Nb3Ru [P4/mmm] by PET-OMAD-S (machine-learned potential) → cell volume V (Z = 1) 65.44 Å³